r2SCAN+rVV10 predicts that C5H11Cl2N3 [P21] has a distance to the next valence band of 0.00 eV. r2SCAN predicts that Nb4MnRu5 [C2/m] has a Curie temperature of 324 K, a mean field temperature of 429 K, a Curie Weiss temperature of 429 K and a magnon bandwidth of 135 meV.